formula	space group	system	method	result
ZnSr3Sb2O9	P-3m1, trigonal	hole-type charge carriers	HSE06 + SOC	maximum S²σ/τ at 300 K 40 ×10¹⁰ W/(m K² s); maximum S²σ/τ at 600 K 64 ×10¹⁰ W/(m K² s); maximum S²σ/τ at 900 K 75 ×10¹⁰ W/(m K² s)
ordered Hf0.5Ti0.5O2	P-1, triclinic	-	DFT (r2SCAN)	rms vibrational amplitude of Hf in the a direction at 298 K 0.059 Å; b-axis RMS displacement of Hf at 298 K 0.058 Å; Hf c-axis RMS displacement at 298 K 0.061 Å; rms vibrational amplitude of Ti in the a direction at 298 K 0.061 Å; b-axis RMS displacement of Ti at 298 K 0.062 Å; Ti c-axis RMS displacement at 298 K 0.064 Å
Fm-3m Cu(100) grown on P2/c ScTaO4(110)	-	-	r2SCAN+rVV10	minimum atom–atom distance between film and substrate 2.08 Å; dipole-induced potential shift at the interface 0.517 eV
NaGaThCl6	P42nm	-	DFT (r2SCAN)	r2SCAN-calculated gap in the absence of spin-orbit effects 3.69 eV